Q: What does DFT (r2SCAN) give for Re3TiV2 in P4/mmm, #123?
A: The energy above hull is 0.0 meV/atom, the cohesive energy is 6.57 eV/atom, the states at Fermi level is 0.48 per eV per atom, the unenhanced Sommerfeld coefficient is 6.72 mJ/(mol K²), the density is 13.83 g/cm³ and the formation energy with spin-orbit coupling is -0.440 eV/atom.

Task: estimate the DFT (r2SCAN) result for Y3ZrNi8 in R3m.
Answer: energy above hull 38 meV/atom, cohesive energy 4.96 eV/atom, states at Fermi level 0.54 per eV per atom, unenhanced Sommerfeld coefficient 15.4 mJ/(mol K²) and density 7.79 g/cm³